Simulation summary

Q: What does r2SCAN give for SrMgAuZn2 (Imm2)?
A: The density of states at the Fermi level is 0.51 per eV per atom.

Q: What does r2SCAN+rVV10 give for Ba2RhCuN (P4/mmm)?
A: The density of states at the Fermi level is 0.40 per eV per atom.

Task: estimate the r2SCAN result for SrAg3In9 (C2/m).
Answer: density of states at the Fermi level 0.38 per eV per atom

Task: estimate the r2SCAN result for PtZn5 (C2/m).
Answer: density of states at the Fermi level 0.22 per eV per atom

Task: estimate the r2SCAN+rVV10 result for Ba2CaPt4Bi3 (P-4m2).
Answer: density of states at the Fermi level 0.44 per eV per atom

Task: estimate the r2SCAN result for YRu2GeSi (I4mm).
Answer: density of states at the Fermi level 0.42 per eV per atom

Q: What does r2SCAN+rVV10 give for CsCe2S4 (Pnma)?
A: The density of states at the Fermi level is 1.60 per eV per atom.

Task: estimate the r2SCAN result for Ag3NiSb3S8 (R-3m).
Answer: density of states at the Fermi level 0.25 per eV per atom

Q: What does r2SCAN+U give for SrLaMnTiO6 (P2/c)?
A: The density of states at the Fermi level is 0.053 per eV per atom.

Task: estimate the r2SCAN result for Hf2Cu2Al3 (Cmcm).
Answer: density of states at the Fermi level 0.43 per eV per atom

Q: What does r2SCAN give for ScNiIr2 (P4/mmm)?
A: The density of states at the Fermi level is 0.76 per eV per atom.

Q: What does r2SCAN give for Ti2AuN (Cmcm)?
A: The density of states at the Fermi level is 0.36 per eV per atom.

Task: estimate the r2SCAN result for LaMnZn11 (C2/m).
Answer: density of states at the Fermi level 0.24 per eV per atom

Task: estimate the r2SCAN result for Ba2LaPd4Sn3 (P-4m2).
Answer: density of states at the Fermi level 0.54 per eV per atom

Q: What does r2SCAN give for Sc2AgAuSn2 (Pm)?
A: The density of states at the Fermi level is 0.054 per eV per atom.

Q: What does r2SCAN give for CeRh6Si4 (P-6m2)?
A: The density of states at the Fermi level is 0.37 per eV per atom.

Q: What does r2SCAN give for ordered Mg0.5Zn0.5Au (P4/mmm)?
A: The density of states at the Fermi level is 0.25 per eV per atom.

Q: What does r2SCAN+rVV10 give for Sr3Bi5 (Fdd2)?
A: The density of states at the Fermi level is 0.50 per eV per atom.

Q: What does r2SCAN give for Mo4Mn (I4/m)?
A: The density of states at the Fermi level is 0.72 per eV per atom.

Task: estimate the r2SCAN+rVV10 result for Y2NiTe (R3m).
Answer: density of states at the Fermi level 0.32 per eV per atom

Q: What does r2SCAN give for Nd5Co19B6 (P6/mmm)?
A: The density of states at the Fermi level is 0.53 per eV per atom.

Task: estimate the r2SCAN result for Ba2ZnGa4Si3 (P-4m2).
Answer: density of states at the Fermi level 0.26 per eV per atom

Q: What does r2SCAN give for Ag2ZrAl (Fm-3m)?
A: The density of states at the Fermi level is 0.33 per eV per atom.

Q: What does r2SCAN give for YbPb (P4/mmm)?
A: The density of states at the Fermi level is 0.65 per eV per atom.